| compound | symmetry | method | result |
|---|---|---|---|
| Ga2PtIrCa | P4/nmm | DFT (r2SCAN) | E above hull 28 meV/atom; atomisation energy per atom 4.91 eV atom⁻¹; electronic density of states at the Fermi level N(E_F) 0.35 per eV per atom; γ_bare 4.10 mJ/(mol K²); crystallographic density D_x 10.3 g cm⁻³; heat of formation with spin-orbit effects included -0.777 eV atom⁻¹ |
| Pa2CCl2 | R-3m | r²SCAN+rVV10 | E above hull 0.0 meV/atom; atomisation energy per atom 6.27 eV atom⁻¹; electronic density of states at the Fermi level N(E_F) 0.40 per eV per atom; γ_bare 4.65 mJ/(mol K²); crystallographic density D_x 8.45 g cm⁻³; heat of formation with spin-orbit effects included -1.479 eV atom⁻¹ |
| Ga2Hg2I7 | P1 | r²SCAN+rVV10 | E above hull 82 meV/atom; atomisation energy per atom 1.99 eV atom⁻¹; electronic density of states at the Fermi level N(E_F) 0.22 per eV per atom; γ_bare 5.6 mJ/(mol K²); crystallographic density D_x 5.54 g cm⁻³; heat of formation with spin-orbit effects included -0.356 eV atom⁻¹ |
| Al2Y5 | Ibam | DFT (r2SCAN) | E above hull 69 meV/atom; atomisation energy per atom 4.19 eV atom⁻¹; electronic density of states at the Fermi level N(E_F) 0.82 per eV per atom; γ_bare 13.58 mJ/(mol K²); crystallographic density D_x 4.21 g cm⁻³ |
| ZnMnLa4 | C2/m | DFT (r2SCAN) | E above hull 69 meV/atom; atomisation energy per atom 3.46 eV atom⁻¹; electronic density of states at the Fermi level N(E_F) 1.02 per eV per atom; γ_bare 14.40 mJ/(mol K²); crystallographic density D_x 6.18 g cm⁻³ |
| Ni2La5Te | I4/mcm | DFT (r2SCAN) | E above hull 57 meV/atom; atomisation energy per atom 4.46 eV atom⁻¹; electronic density of states at the Fermi level N(E_F) 0.90 per eV per atom; γ_bare 16.96 mJ/(mol K²); crystallographic density D_x 6.87 g cm⁻³; heat of formation with spin-orbit effects included -0.560 eV atom⁻¹ |
| Rh3Ru5 | Pmm2 | DFT (r2SCAN) | E above hull 11 meV/atom; atomisation energy per atom 5.97 eV atom⁻¹; electronic density of states at the Fermi level N(E_F) 0.93 per eV per atom; γ_bare 17.44 mJ/(mol K²); crystallographic density D_x 12.45 g cm⁻³ |
| Mn2FrF6 | Fd-3m | r²SCAN+U | E above hull 0.0 meV/atom; electronic density of states at the Fermi level N(E_F) 0.18 per eV per atom; γ_bare 3.78 mJ/(mol K²); crystallographic density D_x 4.95 g cm⁻³; heat of formation with spin-orbit effects included -2.954 eV atom⁻¹ |
| Co7Mn2Nb3 | R-3m | DFT (r2SCAN) | E above hull 162 meV/atom; atomisation energy per atom 4.91 eV atom⁻¹; electronic density of states at the Fermi level N(E_F) 0.84 per eV per atom; γ_bare 23.9 mJ/(mol K²); crystallographic density D_x 8.51 g cm⁻³ |
| IrV3Zr2 | R-3m | DFT (r2SCAN) | E above hull 0.0 meV/atom; atomisation energy per atom 5.90 eV atom⁻¹; electronic density of states at the Fermi level N(E_F) 0.43 per eV per atom; γ_bare 6.06 mJ/(mol K²); crystallographic density D_x 8.84 g cm⁻³; heat of formation with spin-orbit effects included -0.481 eV atom⁻¹ |
| Ga6YCa2 | P6/mmm | DFT (r2SCAN) | E above hull 23 meV/atom; atomisation energy per atom 3.45 eV atom⁻¹; electronic density of states at the Fermi level N(E_F) 0.32 per eV per atom; γ_bare 6.84 mJ/(mol K²); crystallographic density D_x 4.91 g cm⁻³ |
| Sr2AuGe | P4/mmm | DFT (r2SCAN) | E above hull 106 meV/atom; atomisation energy per atom 3.39 eV atom⁻¹; electronic density of states at the Fermi level N(E_F) 0.47 per eV per atom; γ_bare 4.40 mJ/(mol K²); crystallographic density D_x 6.61 g cm⁻³; heat of formation with spin-orbit effects included -0.654 eV atom⁻¹ |
| Cu2NiAsS4 | I-42m | DFT (r2SCAN) | E above hull 98 meV/atom; atomisation energy per atom 3.66 eV atom⁻¹; electronic density of states at the Fermi level N(E_F) 0.22 per eV per atom; γ_bare 4.24 mJ/(mol K²); crystallographic density D_x 4.49 g cm⁻³ |
| SnPd5La | P4/mmm | DFT (r2SCAN) | E above hull 64 meV/atom; atomisation energy per atom 4.61 eV atom⁻¹; electronic density of states at the Fermi level N(E_F) 0.17 per eV per atom; γ_bare 2.73 mJ/(mol K²); crystallographic density D_x 9.94 g cm⁻³; heat of formation with spin-orbit effects included -0.649 eV atom⁻¹ |
| AlBaGe | P63/mmc | DFT (r2SCAN) | E above hull 0.0 meV/atom; atomisation energy per atom 3.74 eV atom⁻¹; electronic density of states at the Fermi level N(E_F) 0.46 per eV per atom; γ_bare 3.27 mJ/(mol K²); crystallographic density D_x 4.61 g cm⁻³ |
| La2Pd3P4 | P-4m2 | DFT (r2SCAN) | E above hull 9 meV/atom; atomisation energy per atom 4.88 eV atom⁻¹; electronic density of states at the Fermi level N(E_F) 0.34 per eV per atom; γ_bare 7.20 mJ/(mol K²); crystallographic density D_x 7.01 g cm⁻³ |
| Ga2Pd2ScCa | P-3m1 | DFT (r2SCAN) | E above hull 14 meV/atom; atomisation energy per atom 4.15 eV atom⁻¹; electronic density of states at the Fermi level N(E_F) 0.60 per eV per atom; γ_bare 8.46 mJ/(mol K²); crystallographic density D_x 6.21 g cm⁻³ |
| HfPo2 | P-3m1 | r²SCAN+rVV10 | E above hull 0.0 meV/atom; atomisation energy per atom 4.50 eV atom⁻¹; electronic density of states at the Fermi level N(E_F) 0.27 per eV per atom; γ_bare 1.92 mJ/(mol K²); crystallographic density D_x 9.97 g cm⁻³; heat of formation with spin-orbit effects included -0.550 eV atom⁻¹ |
| Cr4MoHf | F-43m | DFT (r2SCAN) | E above hull 229 meV/atom; atomisation energy per atom 4.14 eV atom⁻¹; electronic density of states at the Fermi level N(E_F) 0.87 per eV per atom; γ_bare 12.24 mJ/(mol K²); crystallographic density D_x 9.72 g cm⁻³; heat of formation with spin-orbit effects included 0.183 eV atom⁻¹ |
| Ru3CoMn4 | P4/mmm | DFT (r2SCAN) | E above hull 26 meV/atom; atomisation energy per atom 4.69 eV atom⁻¹; electronic density of states at the Fermi level N(E_F) 0.63 per eV per atom; γ_bare 11.84 mJ/(mol K²); crystallographic density D_x 9.30 g cm⁻³ |
| Al2Au4Ca3 | C2/m | DFT (r2SCAN) | E above hull 6 meV/atom; atomisation energy per atom 3.78 eV atom⁻¹; electronic density of states at the Fermi level N(E_F) 0.50 per eV per atom; γ_bare 10.62 mJ/(mol K²); crystallographic density D_x 8.02 g cm⁻³; heat of formation with spin-orbit effects included -0.790 eV atom⁻¹ |
| Al5Cu4Ni | C2/m | DFT (r2SCAN) | E above hull 31 meV/atom; atomisation energy per atom 4.13 eV atom⁻¹; electronic density of states at the Fermi level N(E_F) 0.23 per eV per atom; γ_bare 5.5 mJ/(mol K²); crystallographic density D_x 5.54 g cm⁻³ |
| GaY2Se | R-3m | DFT (r2SCAN) | E above hull 71 meV/atom; atomisation energy per atom 4.77 eV atom⁻¹; electronic density of states at the Fermi level N(E_F) 0.35 per eV per atom; γ_bare 3.28 mJ/(mol K²); crystallographic density D_x 5.46 g cm⁻³ |
| Pt2EuLa | Amm2 | DFT (r2SCAN) | E above hull 0.0 meV/atom; atomisation energy per atom 5.54 eV atom⁻¹; electronic density of states at the Fermi level N(E_F) 0.72 per eV per atom; γ_bare 6.76 mJ/(mol K²); crystallographic density D_x 11.42 g cm⁻³; heat of formation with spin-orbit effects included -1.128 eV atom⁻¹ |
| Eu2AsI | R-3m | r²SCAN+rVV10 | E above hull 0.0 meV/atom; atomisation energy per atom 4.00 eV atom⁻¹; electronic density of states at the Fermi level N(E_F) 0.33 per eV per atom; γ_bare 3.12 mJ/(mol K²); crystallographic density D_x 6.49 g cm⁻³; heat of formation with spin-orbit effects included -1.671 eV atom⁻¹ |
| Rh3Ni3Cr2 | Pmmm | DFT (r2SCAN) | E above hull 32 meV/atom; atomisation energy per atom 4.72 eV atom⁻¹; electronic density of states at the Fermi level N(E_F) 0.88 per eV per atom; γ_bare 16.56 mJ/(mol K²); crystallographic density D_x 9.83 g cm⁻³ |
| Zn2Cu4MnMg | P4/mmm | DFT (r2SCAN) | E above hull 53 meV/atom; atomisation energy per atom 3.02 eV atom⁻¹; electronic density of states at the Fermi level N(E_F) 0.32 per eV per atom; γ_bare 6.00 mJ/(mol K²); crystallographic density D_x 7.31 g cm⁻³ |
| V2MoCr2 | R-3m | DFT (r2SCAN) | E above hull 103 meV/atom; atomisation energy per atom 4.35 eV atom⁻¹; electronic density of states at the Fermi level N(E_F) 0.57 per eV per atom; γ_bare 6.75 mJ/(mol K²); crystallographic density D_x 7.75 g cm⁻³ |
| PdSc2Si3 | Fmmm | DFT (r2SCAN) | E above hull 40 meV/atom; atomisation energy per atom 5.16 eV atom⁻¹; electronic density of states at the Fermi level N(E_F) 0.45 per eV per atom; γ_bare 6.42 mJ/(mol K²); crystallographic density D_x 4.51 g cm⁻³ |
| Zr6IrC4 | Cmcm | DFT (r2SCAN) | E above hull 13 meV/atom; atomisation energy per atom 7.47 eV atom⁻¹; electronic density of states at the Fermi level N(E_F) 0.25 per eV per atom; γ_bare 6.5 mJ/(mol K²); crystallographic density D_x 7.86 g cm⁻³; heat of formation with spin-orbit effects included -0.951 eV atom⁻¹ |
| HfNp2Rb3S6 | C2/m | r²SCAN+rVV10 | E above hull 38 meV/atom; atomisation energy per atom 4.94 eV atom⁻¹; electronic density of states at the Fermi level N(E_F) 0.34 per eV per atom; γ_bare 9.7 mJ/(mol K²); crystallographic density D_x 5.77 g cm⁻³; heat of formation with spin-orbit effects included -1.763 eV atom⁻¹ |
| ZnNi2Sr2 | R-3m | r²SCAN+rVV10 | E above hull 7 meV/atom; atomisation energy per atom 3.19 eV atom⁻¹; electronic density of states at the Fermi level N(E_F) 0.73 per eV per atom; γ_bare 8.65 mJ/(mol K²); crystallographic density D_x 4.45 g cm⁻³ |